First-principles data

Formula & Symmetry & Theory & Unit cell volume (hexagonal axes, Z = 3) [Å³] & Volume per atom [Å³] \\
\hline
BaSrIrGa & R3m & r2SCAN & 420.9 & 35.07 \\